Simulation summary

AlB2P2As in I-4m2 | DFT-PBEsol (remark: doubtful) | static k value: 11
LiHoP₄O₁₂ in No. 15 | DFT-r2SCAN | static k value: 6
scheelite LuNbO₄ in No. 88, under biaxial strain of +1% in the (001) plane | DFT-r2SCAN | static k value: 20; vs lab value: unstrained LuNbO4 (C2/c): static permittivity 17.4 (ceramic, microwave frequency (GHz))
Nb3SBr7 in P3m1 | r²SCAN and r²SCAN+rVV10 | static k value: 8
Ca₂BiO₂(AsO₄) in No. 36 | DFT-r2SCAN | static k value: 12
Tl2BeF4 in Pnma | DFT-r2SCAN | static k value: 24
Ba₂MgSbAs in No. 36 | r²SCAN and r²SCAN+rVV10 | static k value: 16
Cs₂Na₂Mg₄SbAs₃ in No. 107, under biaxial strain of -1.2% in the (001) plane | DFT-r2SCAN | static k value: 12